crystal & symmetry & functional & remark & surface ionisation energy by DD-RSH-CAM at the most stable face [eV] & surface electron affinity by DD-RSH-CAM [eV] \\
\hline
Li$_6$O$_2$Te (001) surface & #55 & DD-RSH-CAM, as a correction to r²SCAN & from the mean of two faces 1.5 eV apart & 5.05 & 1.29 \\